Simulation summary

| Compound | Symmetry | Case | Method | Remark | Result |
|---|---|---|---|---|---|
| C10H12F2O2S | No. 4 | - | r2SCAN+rVV10 | - | elastic modulus c11 16.2 GPa; elastic modulus c12 12.0 GPa; elastic modulus c13 11.2 GPa; elastic modulus c22 14.6 GPa; elastic modulus c23 10.4 GPa; elastic modulus c33 23.9 GPa |
| CuMoZrHf | No. 99 | - | HISS | - | DOS near E_F (about ±0.2 eV) 0.687 states/eV per atom; avg. Fermi velocity v_F 4.745 10⁵ m/s |
| BiSnMg4 | No. 12 | - | DFT (r2SCAN) | - | imaginary part of the interband dielectric function at 3 eV 26; imaginary part of the interband dielectric function at 5 eV 4.6 |
| Zr5Pt | P4/mmm | - | DFT (r2SCAN) | - | modulus of rigidity (G) 42.0 GPa; Young's modulus of elasticity 111 GPa; negative ratio of transverse to axial strain 0.33; density 8.32 g/cc; inverse volume compressibility 106 GPa; universal anisotropy index A^U 1.1 |
| ordered PdIn0.25Al0.75 | No. 146 | - | DFT (r2SCAN) | - | N_4d(E_F) of Pd in states/(eV·Pd atom) 0.15; N_5s(E_F) of In in states/(eV·In atom) 0.062; N_5p(E_F) of In in states/(eV·In atom) 0.27; N_3p(E_F) of Al in states/(eV·Al atom) 0.28 |
| NiPtSi | No. 156 | +3.6% uniaxial strain parallel to [1-100] | DFT (r2SCAN) | - | V/N 14 A^3/atom |
| Sn2Ni | No. 225 | - | DFT (LDA) | without LO-TO splitting | highest optical phonon frequency at Γ 171 1/cm |
| SnMg5Sc6 | No. 65 | - | DFT (r2SCAN) | - | DOS at the Fermi level (SOC included) 0.73 per eV per atom |
| Cu3PdLa4 | No. 6 | - | DFT (LDA) | - | density 7.71 g/cc; energy above the convex hull of competing phases 7 meV per atom; N(E_F) 0.88 per eV per atom |
| AlGaAuCa | No. 12 | - | DFT (r2SCAN) | - | intraband plasma frequency 4.59 eV; RMS Fermi velocity 7.66 ×10⁵ m/s; ρ_0 × λ 18.9 ×10⁻¹⁶ Ω m²; ω_p,min 4.07 eV; maximum plasma frequency 5.36 eV; ρ × λ (best axis) 13.9 ×10⁻¹⁶ Ω m² |
| MoTa | No. 129 | - | DFT (r2SCAN) | - | number of electrons in occupied 5d states per Ta atom 3.9; occupied Ta 5d band center relative to the Fermi level -2.04 eV; number of electrons in occupied 4d states per Mo atom 5.3; occupied Mo 4d band center relative to the Fermi level -2.13 eV |
| C19H16N2O2 | No. 2 | - | r2SCAN+rVV10 | - | formation energy relative to the convex hull 222 meV per atom; cohesive energy 5.18 eV/atom; density 1.39 g/cc |
| VRb2Cl4F | No. 123 | - | r2SCAN+U+rVV10 | - | formation energy -2.2 eV/atom |
| Ga2Pt2Pd7 | No. 44 | - | DFT (r2SCAN) | - | electric field gradient (EFG) V_zz at gallium nuclei -2.26 ×10²¹ V/m²; gallium electric field gradient (EFG) asymmetry parameter 0.58; Ga quadrupolar coupling magnitude 9.35 MHz; highest ν_NQR(Ga) 4.93 MHz |
| In3Ag2Ba3 | No. 12 | - | DFT (r2SCAN) | - | electric field gradient (EFG) V_zz at silver nuclei 14.6 ×10²¹ V/m²; silver electric field gradient (EFG) asymmetry parameter 0.31 |
| Pd3TlO4 | No. 225 | - | r2SCAN shifted to the HSE06 gap + spin-orbit coupling | - | refractive index n (λ → ∞) 2.98; ε_∞ 8.86; refractive index n (λ = 589 nm) 3.39; direct absorption edge (α = 1 μm⁻¹) 2.37 eV; calculated offset of the absorption onset above the band gap 0.06 eV; direct absorption edge (α = 10 μm⁻¹) 2.77 eV |
| Mo8V3 | No. 12 | - | DFT (r2SCAN) | - | Bader partial charge averaged over V sites 0.71 e; Bader partial charge averaged over Mo sites -0.27 e |
| Cu3O4 | No. 14 | - | DFT (r2SCAN) | - | mean Cu Bader volume 9.2 Å^3; mean O Bader volume 10.8 Å^3 |
| PtRh2Y4 | No. 166 | - | DFT (r2SCAN) | - | worst-axis ρ_0λ 18.3 ×10⁻¹⁶ Ω m² |
| Ag2PSe3 | P212121 | S on Se's site, site 4a at 0.24 0.2 0.79, in the growth that favours it most | r2SCAN with HSE06 band edges | further charges may be stable | E_form (E_F at midgap) 0.05 eV |
| hexagonal La2O3 | No. 164 | Mo-for-La substitution (Mo_La) | DD-RSH-CAM | - | E_ZPL (electron capture, initial charge +3) 3.52 eV; relaxation energy for electron capture in charge state +3 1.28 eV; average phonon energy ⟨ħω⟩ for electron trapping at a defect of charge +3 83 meV; lower limit on the Huang–Rhys factor for electron capture by a center of charge +3 15.4; classical barrier for electron capture by multiphonon emission at a center of charge +3 0.98 eV; photoluminescence peak energy for radiative recombination of a conduction-band electron with the defect in charge state +3 2.24 eV |
| AlInAs2(001) [zincblende (100)] on a Si(100) substrate | - | - | r2SCAN+rVV10 | - | shortest distance across the interface 2.45 angstrom; interface dipole potential step ΔV -0.67 eV |
| AuPdBi2O6 | No. 14 | - | hybrid DFT (HSE06) | - | calculated band gap 1.4 eV |
| Ge3Te2Se | No. 164 | Se vacancy (V_Se) | DD-RSH-CAM | further charges may be stable | trap level E_t − E_v (2+/0) 0.07 eV; trap depth E_c − E_t (2+/0) 0.17 eV |